Computed values

## HfBaLi2Ge2O8 in P-3, #147
HSE06 results
unit cell volume (14 atoms): 173.6 Å³
volume per atom: 12.40 Å³

## Li2Ba2AsBi in Pmma, #51
r²SCAN results
unit cell volume (12 atoms): 365.4 Å³

## ζ-V4C3
r²SCAN results
unit cell volume (hexagonal axes): 204.1 Å³
number of formula units Z: 3

## AuLiSb in P4222, #93
rev-vdW-DF2 results
unit cell volume (Z = 4): 278.7 Å³

## Cs2Sc6S9 in P-31m
r²SCAN results
unit cell volume: 409.0 Å³
number of formula units Z: 1
volume per atom: 24.06 Å³

## Zr5BSb3 in P63/mcm, #193
r²SCAN results
unit cell volume (Z = 2): 361.4 Å³
volume per atom: 20.08 Å³

## WMnB in P-62m
PBE results
unit cell volume: 95.04 Å³
number of atoms in the cell: 9

## GeSi2O6 in C2/c, #15
r²SCAN results
unit cell volume (36 atoms): 519.5 Å³

## SnAlAgSe4 in I-4, #82
r²SCAN results
unit cell volume: 384.6 Å³
number of atoms in the cell: 14

## VNb2Ta4 in Cmmm, #65
PBEsol results
unit cell volume (14 atoms): 241.9 Å³
volume per atom: 17.28 Å³

## carbon dioxide in Pbcn, #60
r²SCAN+D3(BJ) results
unit cell volume (Z = 4): 171.2 Å³
volume per atom: 14.27 Å³

## carbon tetrachloride in I-42m, #121
rVV10 results
unit cell volume (10 atoms): 238.4 Å³

## dihafnium silicide in I4/mcm, #140
LDA results
unit cell volume (12 atoms): 213.0 Å³

## Pd2MgSi2 in Fmmm, #69
r²SCAN results
unit cell volume: 326.8 Å³
number of formula units Z: 4

## metaboric acid in P1, #1
r²SCAN results
unit cell volume: 111.0 Å³
number of formula units Z: 4

## Ca2OF2 in Cmmm, #65
PBE+D3 results
unit cell volume (10 atoms): 147.9 Å³